## Al3Ag (Pm-3m)
DFT (PBE) results
unit-cell volume: 67.81 Å³
number of atoms in the cell: 4

## Y3CoIn3Sn2 (P-62m)
r2SCAN meta-GGA results
unit-cell volume (Z = 1): 214.0 Å³

## BaZnSbTe4 (Cmce)
r2SCAN meta-GGA results
unit-cell volume: 2132 Å³
number of atoms in the cell: 56

## LaAuInGa2 (Imm2)
BEEF-vdW results
unit-cell volume (10 atoms): 231.6 Å³
volume per atom: 23.16 Å³

## CaGdPd2As2 (Pmn21)
r2SCAN meta-GGA results
unit-cell volume (12 atoms): 236.9 Å³

## NbV7B8 (C2)
PET-MAD-S 1.6 (machine-learned potential) results
unit-cell volume: 298.6 Å³
number of atoms in the cell: 32

## Pb2Ge7Si3 (P3m1)
r2SCAN meta-GGA results
unit-cell volume: 296.6 Å³
number of atoms in the cell: 12

## In2WN4 (P4122)
r2SCAN+rVV10 results
unit-cell volume: 363.7 Å³
number of atoms in the cell: 28